Computed values

formula	functional	magnetization M [μB per atom]
hexagonal hafnium diboride	r²SCAN	0.00